First-principles data

Formula	Space group	Functional	Voigt–Reuss–Hill shear modulus [GPa]	Young's modulus E in the Hill approximation [GPa]	C11 [GPa]	C12 [GPa]	C13 [GPa]	C33 [GPa]
GaInNa2Se4	I-4, no. 82	PET-OMAD-S (machine-learned potential)	6.39	17.69	53.29	24.00	24.56	21.55